crystal & case & method & remark & result \\
\hline
O-Hf-Si glass (16.7 at.% Hf and 16.7 at.% Si, balance O) & Y(Hf) defect, averaged over sites, EF = E_VBM, μ_Y and μ_Hf from the hcp metals & r²SCAN & the same calculation in HSE06 failed its lab check; a learned potential made the glass & formation energy (charge 0) 2.17 eV; formation energy (charge -1) 2.71 eV \\
Si-N-O glass (40 at.% N and 20 at.% O, balance Si) & Cl(O) defect, mean across sites, Fermi energy at the valence band edge, with molecular Cl2 and molecular O2 as reference states & r²SCAN & the same calculation in HSE06 failed its lab check in oxides; a learned potential made the glass & formation energy (charge +1) 3.03 eV; formation energy (charge 0) 5.25 eV; formation energy (charge -1) 7.35 eV \\
O-Zr-Al glass (18.2 at.% Zr and 18.2 at.% Al, balance O) & Y(Zr) defect, site-mean value, εF = 0 at VBM, reference phases: yttrium (hcp), zirconium (ω) & r²SCAN & the same calculation in HSE06 failed its lab check; a learned potential made the glass & formation energy (charge 0) 2.13 eV; formation energy (charge -1) 2.37 eV \\
O-La-Al glass (20 at.% La and 20 at.% Al, balance O) & F(i) defect, site-averaged, EF at the VBM, chemical potential referenced to molecular F2 & HSE & this method failed its lab check; a learned potential made the glass & formation energy (charge -1) -0.93 eV \\